DFT results

Li4Ba3Bi4 (Immm) by r²SCAN+rVV10 -> ΔHf -0.95 eV per atom
LaAg4Ga2 (Cmmm) by DFT-r2SCAN -> ΔHf -0.32 eV per atom
BiScTeO6 (P212121) by DFT-PBEsol -> ΔHf -1.90 eV per atom
MgGeSe2 (R-3m) by DFT-PBEsol -> ΔHf -0.71 eV per atom
RbPbYTe3 (P21/m) by r²SCAN+rVV10 -> ΔHf -1.19 eV per atom
HfGeTe3 (Pnma) by r²SCAN+rVV10 -> ΔHf -0.58 eV per atom
Ti2BiN (Cmcm) by DFT-r2SCAN -> ΔHf -1.09 eV per atom
Bi3O4Br (P4/mmm) by PBEsol+D3 -> ΔHf -1.43 eV per atom
PbLu2Br2 (R-3m) by r²SCAN+rVV10 -> ΔHf -1.30 eV per atom
In4Al2NP5 (Pm) by MACE-MPA-0 (machine-learned potential) -> ΔHf -0.25 eV per atom
MgNi12B5 (Immm) by DFT-r2SCAN -> ΔHf -0.20 eV per atom
Y2Mn3RuGe4 (P-4m2) by DFT-r2SCAN -> ΔHf -0.64 eV per atom
Sr3CaCu (P21/m) by DFT-r2SCAN -> ΔHf 0.02 eV per atom
CaRh3SiGe (P-6m2) by DFT-PBEsol -> ΔHf -0.83 eV per atom
YGaF6 (Fm-3m) by PET-MAD-S 1.6 (machine-learned potential) -> ΔHf -3.66 eV per atom
YGe3 (Pmma) by DFT-r2SCAN -> ΔHf -0.27 eV per atom